Crystal	Symmetry	Case	Functional	Remark	Result
Pd2InF8	C2/m	Cl substituting for F (site 3 of 3), 1 in 24	PBEsol	-	ΔE_sub 1.54 eV
hexagonal CrSb(10-11) contact to tetragonal Ca4As2O(001)	-	-	r2SCAN+rVV10 with HSE06 band edges	this method failed a lab check: a barrier's change between two metals on one substrate	n-SBH 1.05 eV; p-SBH 0.810 eV
tetragonal CdMgZr	P4/nmm, no. 129	-	PBEsol	-	electrical resistivity at 300 K 24.5 μΩ cm
monoclinic La4Pd2Ru	C2/m, no. 12	-	r2SCAN	-	average QTAIM charge of La 1.16 e; average QTAIM charge of Ru -1.70 e; average QTAIM charge of Pd -1.48 e
tetragonal As2MgNi7	I4/mmm, no. 139	-	r2SCAN	-	n(Ni 3d) per atom summed over filled states 8.9; EF-referenced center of mass of the occupied Ni 3d partial DOS -1.87 eV; n(As 4s) per atom summed over filled states 1.6; EF-referenced center of mass of the occupied As 4s partial DOS -12.77 eV; n(As 4p) per atom summed over filled states 3.9; EF-referenced center of mass of the occupied As 4p partial DOS -5.28 eV
tetragonal Ba2InZn	P4/mmm, no. 123	-	r2SCAN	-	reflectivity (450 nm) 62 %; reflectivity (550 nm) 64 %; reflectivity (633 nm) 60 %; reflectivity (650 nm) 60 %
cubic lithium tetracyanoborate (LiBC4N4)	P-43m, no. 215	-	HSE06	-	magnetic moment 0.00 μB per atom
MgZrMo	P4/nmm	-	r2SCAN	-	λ_dip (reflectance) 670 nm; reflectance at the dip 55 %
orthorhombic silicon monoselenide (SiSe)	Pmma, no. 51	-	HSE06	-	theoretical direct band gap 0.72 eV; theoretical band gap including spin-orbit coupling 0.72 eV
stannite CdCu2SiTe4	-	Cu vacancy (VCu)	HSE06	-	acceptor level (0/-) above Ev 0.04 eV; acceptor level (0/-) below Ec 1.25 eV
monoclinic Mo2S6W	Cm, no. 8	-	rVV10	doubtful	conduction-band effective mass 0.65 m_0
tetragonal F4O2Rb2Te	I4/m, no. 87	under uniaxial strain of -0.8% in the [001] direction	PBEsol	-	softest optical mode frequency at q = 0 (negative if unstable) 66.38 cm^-1; average electronic part of the relative permittivity 2.201; mean long-wavelength refractive index 1.484; optical anisotropy Δn (ne − no) 0.046